Calculated properties

crystal	space group	functional	result
trigonal GaIn2N4Sb	P3m1	MACE-MPA-0 (machine-learned potential)	volume of the conventional unit cell 127.3 Å³; number of atoms in the cell 8
InGaAlAs3	Imm2	PBEsol	unit cell volume 294.0 Å³; number of formula units Z 2; volume per atom 24.50 Å³
tetragonal O3PTl	P-42_1c	SevenNet-l3i5 (machine-learned potential)	conventional cell volume 698.1 Å³; number of formula units Z 8
orthorhombic Br3CsPb	Pnma	PBE	unit-cell volume 838.2 Å³; number of formula units Z 4
rock-salt ZnO	Fm-3m	WC	cell volume 77.60 Å³; number of formula units Z 4
cubic GeLi2Zn	F-43m	RPBE	unit cell volume 244.3 Å³; number of formula units Z 4
tetragonal CuRuTi4	P4/mmm	r2SCAN	conventional cell volume (6 atoms) 91.56 Å³
trigonal AlN3ScY	P3m1	PET-OMat-S (machine-learned potential)	cell volume (6 atoms) 69.21 Å³
monoclinic GeO8Si3	C2	SevenNet-l3i5 (machine-learned potential)	unit cell volume 370.3 Å³; number of formula units Z 2; volume per atom 15.43 Å³
CsScV2O7	R3m	r2SCAN	volume of the conventional unit cell (hexagonal axes) 599.6 Å³; number of formula units Z 3
CuAu-ordered AlAs2Ga	-	r2SCAN	cell volume V 91.71 Å³; number of formula units Z 1
orthorhombic BiLaSr	Imm2	PET-MAD-S 1.6 (machine-learned potential)	unit cell volume 430.5 Å³; number of formula units Z 4
orthorhombic MoTa2Ti	Immm	rMS-RPBEl	cell volume V 136.1 Å³; number of atoms in the cell 8
monoclinic CGeSi2	Cm	r2SCAN	unit cell volume (Z = 4) 238.7 Å³; volume per atom 14.92 Å³
ZrGeO4	I-4m2	rSCAN	unit cell volume (12 atoms) 148.7 Å³
orthorhombic B2Ni5Pd	Immm	HSE06	cell volume V 161.6 Å³; number of atoms in the cell 16; volume per atom 10.10 Å³
tetragonal CdGeTe4Tl2	I-42m	r2SCAN+rVV10	unit cell volume (16 atoms) 506.2 Å³
orthorhombic Ge3La2V2	Immm	r2SCAN	cell volume V (Z = 22) 3428 Å³
monoclinic GeLu2O7Si	Cm	r2SCAN-L	unit-cell volume 289.2 Å³; number of atoms in the cell 22; volume per atom 13.14 Å³
orthorhombic Li2PtSr	Cmcm	r2SCAN	unit-cell volume 362.6 Å³; number of atoms in the cell 16
rhombohedral CdCl6GeK2	R3	MS-B86bl	unit cell volume (hexagonal axes, 30 atoms) 876.4 Å³; volume per atom 29.21 Å³
rhombohedral AgAsS2	R-3	PET-MAD-S 1.6 (machine-learned potential)	unit cell volume (hexagonal axes) 1604 Å³; number of formula units Z 18
tetragonal CaFeN	P4_2/mmc	r2SCAN	conventional cell volume 93.78 Å³; number of atoms in the cell 6
orthorhombic FeNiRhTi	Pmmm	r2SCAN	unit cell volume 51.36 Å³; number of formula units Z 1
orthorhombic AuGeTe	Pmn2_1	r2SCAN	volume of the unit cell 160.5 Å³; number of formula units Z 2
trigonal B3BiSc4	P3	r2SCAN	volume of the unit cell 1337 Å³; number of formula units Z 10
tetragonal AuCu3	I4/mmm	r2SCAN	unit cell volume 104.3 Å³; number of atoms in the cell 8
tetragonal Au2RhSc	P4/mmm	PET-OMat-S (machine-learned potential)	conventional cell volume (4 atoms) 67.67 Å³; volume per atom 16.92 Å³
tetragonal IIrLa	P4/nmm	r2SCAN+rVV10	conventional cell volume 176.0 Å³; number of formula units Z 2; volume per atom 29.34 Å³
orthorhombic GeO8Sn3	Cmmm	PBEsol	cell volume V 275.6 Å³; number of formula units Z 2
orthorhombic Al7Cu5Np	Imm2	r2SCAN	cell volume 382.2 Å³; number of formula units Z 2
trigonal GePb3Sn2	P3m1	AM05	volume of the unit cell 434.4 Å³; number of atoms in the cell 12